Calculated properties

1. Al1 Hf6 N1 (R-3): DFT-r2SCAN elastic stiffness constant C11 213 GPa, elastic stiffness constant C12 87.5 GPa, elastic stiffness constant C13 80.5 GPa, elastic stiffness constant C33 258 GPa, elastic stiffness constant C44 53.1 GPa, elastic stiffness constant C14 10.7 GPa
2. Ag2 As2 Ba1 (I4/mmm), gap: HSE06, wavelength: 193, period: 100, width: 30, height: 150: PBEsol, with independent particles film refractive index at 193 nm 1.42, imaginary part of the film's refractive index at 193 nm 1.80
3. Cu1 Ga1 O1 S1 (P21/c): r²SCAN with spin–orbit coupling (remark: The undoped crystal's own electrons and holes change the coefficient by 10 μV/K or more up to 10¹⁹ per cm³ at 600 K and up to 10²⁰ at 900 K, and the second set's often at heavier doping and lower temperature too. Those values, of which some even have their sign reversed, hang on the gap, and on giving electrons and holes the same relaxation time. r2SCAN usually makes a gap too narrow. HSE06 gives these bands a gap of 1.33 eV) undoped Seebeck coefficient at 300 K -550 μV/K, undoped Seebeck coefficient at 600 K -260 μV/K, undoped Seebeck coefficient at 900 K -175 μV/K
4. In1 Rb2 S4 Sc1 (P-3m1): optB86b-vdW (remark: doubtful) harmonic mean of the directional hole effective masses 0.598 m0
5. β-GeS2, interstitial Ge (Ge_i): r²SCAN+rVV10 with HSE06 band edges (remark: further charges may be stable) luminescence band width at 300 K for capture of a hole by the defect with charge +1 0.34 eV
6. Cu6TaNbSe8 (F-43m): r²SCAN with HSE06 band edges (remark: only lower bounds) p-type pinning level above the valence band edge -0.45 eV, n-type Fermi-level limit below the conduction band edge 0.50 eV
7. Al2 Pd1 Y1 (Cmcm): DFT-r2SCAN principal component of the electric field gradient at the yttrium site -6.29 ×10²¹ V/m², EFG asymmetry (Y) 0.91, principal component of the electric field gradient at the palladium site 4.30 ×10²¹ V/m², EFG asymmetry (Pd) 0.10, abs(C_Q) for Pd 68.6 MHz, highest-frequency Pd NQR line 20.5 MHz
8. Co2 Nb1 Sc1 (P4/mmm): DFT-r2SCAN volume-specific absorption cross-section σ_abs/V of a small sphere in H₂O (400–700 nm) 9.6 μm²/μm³, volume-specific absorption cross-section σ_abs/V of a small sphere in H₂O (700–1350 nm) 5.0 μm²/μm³
9. GeSn (Sn content 12.5%)/SiGe (Ge content 84.375%) heterojunction, strained to Ge (001): HSE06 with spin–orbit coupling valence band offset (Ge0.875Sn0.125 relative to Si0.15625Ge0.84375) 0.352 eV, calculated energy gap of Si0.15625Ge0.84375 0.844 eV
10. Cl1 I1 V1 (C2/m): r²SCAN+U+rVV10 electron effective mass along [010] 1.4 m0, m_e* (18° from c*) 5.3 m0, electron effective mass at 18° from the a axis 5.6 m0
11. As2 Pd4 Sn2 Sr3 (P-3m1): DFT-r2SCAN mean Sr Bader volume 19.3 Å³, mean Pd Bader volume 25.9 Å³, mean Sn Bader volume 25.2 Å³, mean As Bader volume 28.2 Å³
12. Cu2TiTe3 (C2/m): DFT-r2SCAN elastic stiffness constant C11 91.6 GPa, elastic stiffness constant C12 27.5 GPa, elastic stiffness constant C13 18.6 GPa, elastic stiffness constant C22 97.8 GPa, elastic stiffness constant C23 32.7 GPa, elastic stiffness constant C33 81.8 GPa